Computed values

| formula | space group | theory | result |
|---|---|---|---|
| Ga2PuBr5 | Fmmm | r2SCAN+rVV10 | size of the spin moment per plutonium atom with spin-orbit interaction included 4.59 μB |
| Fe3Pd2Pt2 | C2/m | DFT-r2SCAN | size of the spin moment per iron atom with spin-orbit interaction included 3.24 μB; size of the spin moment per palladium atom with spin-orbit interaction included 0.22 μB; size of the spin moment per platinum atom with spin-orbit interaction included 0.40 μB; net spin moment with SOC 10.60 μB per formula unit |